First-principles data

We ran GGA-PBEsol on lithium hexafluoroplumbate (P-31m) and found that its conventional cell volume (Z = 1) is 102.9 Å³.
We ran GFN1-xTB (tight binding) on Ir8Ni (Immm) and found that its unit-cell volume (Z = 2) is 272.4 Å³.
We ran GGA-PBEsol on Al2Si2SO5 (Cm) and found that its volume of the conventional unit cell (20 atoms) is 235.8 Å³.
When Zn5Sn (R32) is calculated with GGA-PBE, the volume of the unit cell (hexagonal axes, 18 atoms) is 336.6 Å³.
When CaGaAl3O7 (C2) is calculated with HSE, the cell volume V (48 atoms) is 611.5 Å³ and the volume per atom is 12.74 Å³.
We ran PET-OMAD-S (machine-learned potential) on Zn4Pb3SiAs8 (C2) and found that its volume of the unit cell (32 atoms) is 799.5 Å³ and its volume per atom is 24.98 Å³.
We ran SevenNet-0 (machine-learned potential) on Ga4InN5 (Immm) and found that its volume of the conventional unit cell is 211.8 Å³ and its number of formula units Z is 2.
When silver niobate (R-3) is calculated with r²SCAN, the conventional cell volume (hexagonal axes) is 405.0 Å³ and the number of formula units Z is 6.
We ran r²SCAN on SrYb (Fd-3m) and found that its cell volume (Z = 8) is 713.6 Å³.
When CuNiTe2 (P-4m2) is calculated with r²SCAN+rVV10, the cell volume is 85.92 Å³ and the number of formula units Z is 1.
We ran PET-OMat-S (machine-learned potential) on TaRu (P4/mmm) and found that its unit-cell volume (Z = 1) is 31.99 Å³.
When ilmenite-type ZnSnO3 (R-3) is calculated with MACE-MPA-0 (machine-learned potential), the unit cell volume (hexagonal axes) is 356.7 Å³ and the number of formula units Z is 6.